Simulation summary

r²SCAN gives Pd₂AgSb (Fm-3m) an elastic stiffness C11 of 141 GPa, an elastic stiffness C12 of 123 GPa and an elastic stiffness C44 of 47.3 GPa.
r²SCAN predicts that a dilute Ta solute in Sc2Co3Ge5 (Cmc21) has a tantalum heat of solution of -1.03 eV, an enthalpy of solution of Ta at saturation of 0.18 eV and a volume change per Ta solute atom of -4.2 Å³.